{"formula": "Ni2SiO4 (spinel, Fd-3m, Z = 8, single crystal, single-crystal X-ray diffraction)", "source": "lab-measured", "unit-cell volume": "520.5 Å³, or 9.29 Å³ per atom"}